Computed values

Formula	Symmetry	System	Method	Remark	Result
HfSn3S4Se2Te2	Cm, No. 8	-	EV93	-	DOS near EF (about ±0.4 eV) 0.194 states/eV per atom
CaRhPt	Imma, No. 74	-	DFT-r2SCAN	-	bulk modulus B0 145 GPa
BaSBr	Immm, No. 71	-	PET-OMAD-S+D3(BJ) (machine-learned potential)	-	wavenumber of the lowest-lying optical phonon at the Brillouin zone centre (negative if imaginary) 46.93 1/cm; average lattice thermal conductivity at room temperature 2.183 W m⁻¹ K⁻¹; average lattice thermal conductivity of the isotopically pure crystal at room temperature 2.190 W m⁻¹ K⁻¹
HfCuGe	I4/mmm	-	DFT-r2SCAN	-	theoretical density 10.96 g/cm^3; decomposition energy (negative if stable) -54 meV/atom; atomization energy per atom 5.26 eV per atom; density of states at the Fermi level 0.24 per eV per atom
NaZnAs	P-6m2, No. 187	-	PBEsol+D3(BJ)	-	cell volume per atom 21.1 Å³/atom
GaAlS2Se	Cm, No. 8	(100)-plane biaxial strain: -0.5%	DFT (LDA)	without LO-TO splitting	maximum zone-center phonon frequency (no LO-TO splitting) 497 1/cm
Cu2HgGeTe3S	Cm	at 300 K	r2SCAN+rVV10	-	frequency ω at which the normalized cumulative κL reaches 50% 21 1/cm; frequency ω at which the normalized cumulative κL reaches 90% 73 1/cm
SrAg2Au	Cmcm, No. 63	-	DFT-r2SCAN	metallic, and in good metals electrons carry most of the heat	bulk-to-shear modulus ratio 2.92; longitudinal sound velocity 3.21 km/s; transverse acoustic velocity 1.56 km/s; average sound velocity 1.75 km/s; Debye temperature θD 183 K; κL,min 0.43 W m⁻¹ K⁻¹
C9H21CuIN3	P-1, No. 2	-	DFT-HSE06	-	computed lowest direct bandgap 4.23 eV; computed fundamental gap including spin–orbit effects 4.17 eV; computed SOC-corrected minimum direct gap 4.20 eV
RaCu2O2	I41/amd, No. 141	-	r2SCAN shifted to the HSE06 gap	-	n(E ⊥ c) at 589 nm 2.35; refractive index n in the crystallographic c direction at λ = 589 nm 2.31
beta-HfNI	-	-	r2SCAN + spin-orbit coupling	The undoped crystal's own electrons and holes change the coefficient by 10 μV/K or more up to 10¹⁸ per cm³ at 900 K, and the second set's often at heavier doping and lower temperature too. Those values hang on the gap, and on giving electrons and holes the same relaxation time. r2SCAN usually makes a gap too narrow. HSE06 gives these bands a gap of 1.32 eV	electrical conductivity per relaxation time σ/τ of the undoped material at 600 K 0.0025 ×10¹⁸ per Ω m s; electrical conductivity per relaxation time σ/τ of the undoped material at 900 K 0.061 ×10¹⁸ per Ω m s
Mn3N4	Pnma, No. 62	-	DFT-r2SCAN	-	plasma frequency 1.43 eV; vF,rms 1.95 ×10⁵ m/s; product of resistivity and mean free path 50.4 ×10⁻¹⁶ Ω m²; ħω_p,min 1.12 eV; maximum plasma frequency 1.71 eV; ρ0λ along the best axis 37.2 ×10⁻¹⁶ Ω m²
GaSe	C2/m, No. 12	fluorine-on-selenium substitution (F_{Se}), 4i Wyckoff site with reduced coordinates (0.34, 0, 0.94)	DD-RSH-CAM	further charges may be stable	trap level Et − Ev (−1/+1) 1.57 eV; trap depth Ec − Et (−1/+1) 0.95 eV
melt-quenched amorphous Si0.57Al0.26Zr0.11B0.06O0.83N0.68	-	-	r2SCAN+rVV10	a learned potential made the glass	mean Born effective charge (BEC) on aluminum atoms 2.79 e; mean Born effective charge (BEC) on boron atoms 2.12 e; mean Born effective charge (BEC) on nitrogen atoms -2.31 e; mean Born effective charge (BEC) on oxygen atoms -1.98 e; mean Born effective charge (BEC) on silicon atoms 3.28 e; mean Born effective charge (BEC) on zirconium atoms 4.44 e
CoRh	Amm2, No. 38	using the FeCo cell parameters	MACE-MPA-0 (machine-learned potential)	-	wavenumber of the lowest-lying optical phonon at the Brillouin zone centre (negative if imaginary) 171.5 1/cm
V2O5	Pbam, No. 55	-	r2SCAN + spin-orbit coupling	-	spin splitting of the valence band 0.00 meV; VB spin-splitting coefficient α 0.00 eV Å; spin splitting of the conduction band 0.00 meV; spin-splitting coefficient α for conduction electrons 0.00 eV Å